Simulation summary

With r²SCAN, we obtain for Ta3C2 (P-3m1) a 5d-projected local density of states at the Fermi level per eV per tantalum atom of 0.66 and a 2p-projected local density of states at the Fermi level per eV per carbon atom of 0.15.

With r²SCAN, we obtain for Sc4AuGa3 (Pmm2) a 3d-projected local density of states at the Fermi level per eV per scandium atom of 0.92, a 5d-projected local density of states at the Fermi level per eV per gold atom of 0.081, a 4s-projected local density of states at the Fermi level per eV per gallium atom of 0.014 and a 4p-projected local density of states at the Fermi level per eV per gallium atom of 0.29.

With r²SCAN, we obtain for MnAu2Zn (P4/mmm) a 3d-projected local density of states at the Fermi level per eV per manganese atom of 0.30, a 5d-projected local density of states at the Fermi level per eV per gold atom of 0.063 and a 3d-projected local density of states at the Fermi level per eV per zinc atom of 0.005.

With r²SCAN, we obtain for Pd8Bi2Te (C2/m) a 4d-projected local density of states at the Fermi level per eV per palladium atom of 0.27, a 6s-projected local density of states at the Fermi level per eV per bismuth atom of 0.058, a 6p-projected local density of states at the Fermi level per eV per bismuth atom of 0.37, a 5s-projected local density of states at the Fermi level per eV per tellurium atom of 0.078 and a 5p-projected local density of states at the Fermi level per eV per tellurium atom of 0.41.

With r²SCAN, we obtain for SrZrPt2 (P4/mmm) a 4d-projected local density of states at the Fermi level per eV per strontium atom of 0.39, a 4d-projected local density of states at the Fermi level per eV per zirconium atom of 0.83 and a 5d-projected local density of states at the Fermi level per eV per platinum atom of 0.18.

With r²SCAN, we obtain for Ti4InC2 (R-3m) a 3d-projected local density of states at the Fermi level per eV per titanium atom of 0.69, a 5s-projected local density of states at the Fermi level per eV per indium atom of 0.025, a 5p-projected local density of states at the Fermi level per eV per indium atom of 0.18 and a 2p-projected local density of states at the Fermi level per eV per carbon atom of 0.077.

With r²SCAN, we obtain for Pd2Pt3Sn2 (C2/m) a 4d-projected local density of states at the Fermi level per eV per palladium atom of 0.33, a 5d-projected local density of states at the Fermi level per eV per platinum atom of 0.38, a 5s-projected local density of states at the Fermi level per eV per tin atom of 0.068 and a 5p-projected local density of states at the Fermi level per eV per tin atom of 0.32.

Calculations on Mg8Ir2In (C2/m) with r²SCAN yield a 5d-projected local density of states at the Fermi level per eV per iridium atom of 0.29, a 5s-projected local density of states at the Fermi level per eV per indium atom of 0.041 and a 5p-projected local density of states at the Fermi level per eV per indium atom of 0.79.

With r2SCAN+rVV10, we obtain for TaTe2 (P63/mmc) a 5d-projected local density of states at the Fermi level per eV per tantalum atom of 1.16, a 5s-projected local density of states at the Fermi level per eV per tellurium atom of 0.011 and a 5p-projected local density of states at the Fermi level per eV per tellurium atom of 0.19.

With r²SCAN, we obtain for Sr2Mn3As2O2 (I4/mmm) a 4d-projected local density of states at the Fermi level per eV per strontium atom of 0.13, a 3d-projected local density of states at the Fermi level per eV per manganese atom of 0.54, a 4s-projected local density of states at the Fermi level per eV per arsenic atom of 0.003, a 4p-projected local density of states at the Fermi level per eV per arsenic atom of 0.015 and a 2p-projected local density of states at the Fermi level per eV per oxygen atom of 0.063.

With r²SCAN, we obtain for SrYRh4 (F-43m) a 4d-projected local density of states at the Fermi level per eV per strontium atom of 0.15, a 4d-projected local density of states at the Fermi level per eV per yttrium atom of 0.22 and a 4d-projected local density of states at the Fermi level per eV per rhodium atom of 0.87.

With r²SCAN, we obtain for Fe3NiB2 (Fmm2) a 3d-projected local density of states at the Fermi level per eV per iron atom of 0.47, a 3d-projected local density of states at the Fermi level per eV per nickel atom of 0.38 and a 2p-projected local density of states at the Fermi level per eV per boron atom of 0.12.

Calculations on HfTaC2 (R-3m) with r²SCAN yield a 5d-projected local density of states at the Fermi level per eV per hafnium atom of 0.25, a 5d-projected local density of states at the Fermi level per eV per tantalum atom of 0.48 and a 2p-projected local density of states at the Fermi level per eV per carbon atom of 0.15.

Calculations on SrLaPt2Zn2 (P-3m1) with r²SCAN yield a 4d-projected local density of states at the Fermi level per eV per strontium atom of 0.70, a 5d-projected local density of states at the Fermi level per eV per lanthanum atom of 1.32, a 4f-projected local density of states at the Fermi level per eV per lanthanum atom of 0.096, a 5d-projected local density of states at the Fermi level per eV per platinum atom of 0.19 and a 3d-projected local density of states at the Fermi level per eV per zinc atom of 0.009.

Calculations on Ca2Pt4Ge3Si (P-4m2) with r²SCAN yield a 3d-projected local density of states at the Fermi level per eV per calcium atom of 0.31, a 5d-projected local density of states at the Fermi level per eV per platinum atom of 0.35, a 4s-projected local density of states at the Fermi level per eV per germanium atom of 0.032, a 4p-projected local density of states at the Fermi level per eV per germanium atom of 0.41 and a 3p-projected local density of states at the Fermi level per eV per silicon atom of 0.31.

With r²SCAN, we obtain for NbRh3Sn2 (Imma) a 4d-projected local density of states at the Fermi level per eV per niobium atom of 0.83, a 4d-projected local density of states at the Fermi level per eV per rhodium atom of 0.36, a 5s-projected local density of states at the Fermi level per eV per tin atom of 0.030 and a 5p-projected local density of states at the Fermi level per eV per tin atom of 0.10.